With r2SCAN and r2SCAN+rVV10, we obtain for monoclinic Tl$_2$Nb$_3$Br$_9$ in No. 12 a highest polar longitudinal frequency of 266 cm-1. With r2SCAN+U and HSE06, we obtain for tetragonal BaCrF$_4$ in No. 140 a highest polar longitudinal frequency of 565 cm-1. With r2SCAN and r2SCAN+rVV10, we obtain for tetragonal KPrTe$_4$ in No. 125 a highest polar longitudinal frequency of 174 cm-1. With DFT (r2SCAN), we obtain for winstanleyite (titanium tellurite) a highest polar longitudinal frequency of 804 cm-1. With DFT (r2SCAN), we obtain for SrLa2Ta2N6 in I4/mmm a highest polar longitudinal frequency of 844 cm-1. Calculations on Zr2RuPdBi2 in I-42d with DFT (r2SCAN) yield a highest polar longitudinal frequency of 231 cm-1. With DFT (r2SCAN), we obtain for monoclinic hafnium(IV) nitride (Hf$_3$N$_4$) in No. 12 a highest polar longitudinal frequency of 762 cm-1. With DFT (r2SCAN), we obtain for triclinic ordered Ge$_{0.1875}$Si$_{0.8125}$ in No. 1 a highest polar longitudinal frequency of 507 cm-1. With r2SCAN and PBEsol+U, we obtain for filled skutterudite Fe₄UP₁₂ a highest polar longitudinal frequency of 454 cm-1. With DFT (r2SCAN), we obtain for orthorhombic PbGa$_2$O$_4$ in No. 40 a highest polar longitudinal frequency of 794 cm-1. With DFT (r2SCAN), we obtain for La2PtO4 in Cmce a highest polar longitudinal frequency of 585 cm-1. With DFT (r2SCAN), we obtain for CaAgScSe3 in P21/m a highest polar longitudinal frequency of 272 cm-1. Calculations on triclinic Li$_8$Ta$_2$O$_9$ in No. 2 with DFT (r2SCAN) yield a highest polar longitudinal frequency of 842 cm-1. With r2SCAN+U and HSE06, we obtain for triclinic FeVMoO$_7$ in No. 2 a highest polar longitudinal frequency of 1043 cm-1. With r2SCAN+U and HSE06, we obtain for orthorhombic WO(PO$_4$) in No. 33 a highest polar longitudinal frequency of 1256 cm-1. With PBEsol+U, we obtain for rhombohedral BiFeO3 in R3c a highest polar longitudinal frequency of 575 cm-1. Calculations on orthorhombic FeAl$_2$TeO$_8$ in No. 65 with r2SCAN+U and HSE06 yield a highest polar longitudinal frequency of 875 cm-1. With r2SCAN+rVV10 and HSE06, we obtain for orthorhombic RbFe$_2$Se$_3$ in No. 63 a highest polar longitudinal frequency of 316 cm-1. Calculations on NiCoFeO4 in Imma with r2SCAN+U and HSE06 yield a highest polar longitudinal frequency of 742 cm-1.